Calculations on cubic RuPt7Al8 (space group Pm-3m) with DFT (r2SCAN) yield a cell volume (Z = 1) of 227.3 Å³ and a volume per atom of 14.20 Å³.
Calculations on rhombohedral CsBaI3 (space group R-3) with DFT (PBE) yield a cell volume (hexagonal axes) of 1843 Å³, a number of atoms in the cell of 30 and a volume per atom of 61.43 Å³.
Calculations on tetragonal Pd2MgCu3 (space group P4/mmm) with r2SCAN+SOC yield a cell volume (Z = 1) of 82.39 Å³.
With r2SCAN+rVV10, we obtain for orthorhombic Cs2O (space group Pnma) a cell volume (12 atoms) of 364.3 Å³.
Calculations on triclinic Mg2Cd2HgTe2Se3 (space group P1) with PET-OMat-S+D3(BJ) (machine-learned potential) yield a cell volume of 301.3 Å³ and a number of formula units Z of 1.
Calculations on B33 TiNi with DFT (r2SCAN) yield a cell volume (Z = 4) of 108.2 Å³.
Calculations on Cs2RbHgF5 (space group Cmmm) with DFT (r2SCAN) yield a cell volume (36 atoms) of 838.8 Å³ and a volume per atom of 23.30 Å³.
Calculations on orthorhombic RbMg3CdP3 (space group Pmm2) with DFT (LDA) yield a cell volume (8 atoms) of 183.1 Å³.
With DFT (PBEsol), we obtain for orthorhombic Mo7C6 (space group Imm2) a cell volume of 276.4 Å³ and a number of formula units Z of 2.
With SevenNet-l3i5 (machine-learned potential), we obtain for rhombohedral Mn2ZrTiO6 (space group R3) a cell volume (hexagonal axes) of 359.5 Å³, a number of formula units Z of 3 and a volume per atom of 11.98 Å³.
With DFT (r2SCAN), we obtain for tetragonal AuCu2Ag (space group P4/mmm) a cell volume of 57.90 Å³ and a number of atoms in the cell of 4.
With r2SCAN+SOC, we obtain for orthorhombic LaYPt2 (space group Amm2) a cell volume (8 atoms) of 189.0 Å³ and a volume per atom of 23.62 Å³.
With DFT (r2SCAN), we obtain for WRu2Pt (space group Amm2) a cell volume of 233.6 Å³ and a number of atoms in the cell of 16.
Calculations on Ga6N5P (space group P3m1) with GFN1-xTB (tight binding) yield a cell volume (12 atoms) of 176.0 Å³.
With DFT (r2SCAN), we obtain for hexagonal RaOsO3 (space group P63/mmc) a cell volume of 285.6 Å³ and a number of atoms in the cell of 20.
With DFT (r2SCAN), we obtain for La2Cu4Al5 (space group Fmmm) a cell volume of 817.5 Å³ and a number of formula units Z of 4.